According to r2SCAN, Al1 In3 P3 Sb1 in Pmm2 (on the lattice of In3AlAsP3) has an avg. NN distance rNN of 2.454 angstrom and an average nearest-neighbor distance at the 4-coordinate Sb site of 2.654 angstrom.
According to r2SCAN, ErNiB4 in Pbam has an imaginary part of the dielectric constant due to interband transitions at 0.5 eV of 51, an imaginary part of the dielectric constant due to interband transitions at 0.75 eV of 41, an imaginary part of the dielectric constant due to interband transitions at 1 eV of 24, an imaginary part of the dielectric constant due to interband transitions at 1.25 eV of 17, an imaginary part of the dielectric constant due to interband transitions at 1.5 eV of 13 and an imaginary part of the dielectric constant due to interband transitions at 2 eV of 12.